- LaFeTeO₆ (P3̄1c, no. 163): r2SCAN+U rms displacement at 298 K (La, c) 0.066 Å, rms displacement at 298 K (La, perpendicular to c) 0.087 Å, rms displacement at 298 K (Fe, c) 0.088 Å, rms displacement at 298 K (Fe, perpendicular to c) 0.066 Å, rms displacement at 298 K (Te, c) 0.068 Å, rms displacement at 298 K (Te, perpendicular to c) 0.059 Å
- BaCuO₂ (Cmcm, no. 63): DFT (r2SCAN) rms displacement at 298 K (Ba, a) 0.094 Å, rms displacement at 298 K (Ba, b) 0.081 Å, rms displacement at 298 K (Ba, c) 0.126 Å, rms displacement at 298 K (Cu, a) 0.083 Å, rms displacement at 298 K (Cu, b) 0.090 Å, rms displacement at 298 K (Cu, c) 0.084 Å
- Ti₅P₃ (P6₃/mcm, no. 193): DFT (r2SCAN) rms displacement at 298 K (Ti, c) 0.081 Å, rms displacement at 298 K (Ti, perpendicular to c) 0.067 Å, rms displacement at 298 K (P, c) 0.076 Å, rms displacement at 298 K (P, perpendicular to c) 0.065 Å
- Pt₂SnS₆ (C2/m, no. 12): r2SCAN+rVV10 rms displacement at 298 K (S, a) 0.093 Å, rms displacement at 298 K (S, b) 0.079 Å, rms displacement at 298 K (S, c) 0.087 Å
- Ca₂(CN₂)F₂ (P3̄m1, no. 164): DFT (r2SCAN) rms displacement at 298 K (F, c) 0.098 Å, rms displacement at 298 K (F, perpendicular to c) 0.102 Å
- CaPO3F·2H2O (P-1): r2SCAN+rVV10 rms displacement at 298 K (F, a) 0.152 Å, rms displacement at 298 K (F, b) 0.133 Å, rms displacement at 298 K (F, c) 0.133 Å
- Gd₂MoO₃(SeO₃)₃ (P1̄, no. 2): DFT (r2SCAN) rms displacement at 298 K (Gd, a) 0.071 Å, rms displacement at 298 K (Gd, b) 0.074 Å, rms displacement at 298 K (Gd, c) 0.073 Å, rms displacement at 298 K (Mo, a) 0.068 Å, rms displacement at 298 K (Mo, b) 0.072 Å, rms displacement at 298 K (Mo, c) 0.072 Å
- CuSb₃(PO₄)₆ (R3, no. 146): DFT (r2SCAN) rms displacement at 298 K (O, c) 0.105 Å, rms displacement at 298 K (O, perpendicular to c) 0.097 Å
- Ba₂CaGa₂P₄ (C2/m, no. 12): r2SCAN+rVV10 rms displacement at 298 K (Ba, a) 0.103 Å, rms displacement at 298 K (Ba, b) 0.103 Å, rms displacement at 298 K (Ba, c) 0.107 Å, rms displacement at 298 K (Ca, a) 0.103 Å, rms displacement at 298 K (Ca, b) 0.090 Å, rms displacement at 298 K (Ca, c) 0.094 Å
- V₂Se₉ (C2/c, no. 15): r2SCAN+rVV10 rms displacement at 298 K (V, a) 0.107 Å, rms displacement at 298 K (V, b) 0.117 Å, rms displacement at 298 K (V, c) 0.118 Å, rms displacement at 298 K (Se, a) 0.132 Å, rms displacement at 298 K (Se, b) 0.143 Å, rms displacement at 298 K (Se, c) 0.141 Å
- NiCoF₄ (Cmmm, no. 65): r2SCAN+U rms displacement at 298 K (F, a) 0.112 Å, rms displacement at 298 K (F, b) 0.111 Å, rms displacement at 298 K (F, c) 0.086 Å